At the HSE06+BSE level, the (100) surface plane of sodium beryllium phosphide (NaBeP) [P4/nmm] (5.6 Å film) shows a binding energy of the lowest zero-momentum exciton of 0.867 eV. At the r2SCAN+U level, barium nickel tantalum oxide (Ba2NiTaO6) [Fm-3m] shows a mean Bader basin volume V_Bader of Ba of 20.6 Å3, a mean Bader basin volume V_Bader of Ni of 8.2 Å3, a mean Bader basin volume V_Bader of Ta of 8.9 Å3 and a mean Bader basin volume V_Bader of O of 12.2 Å3.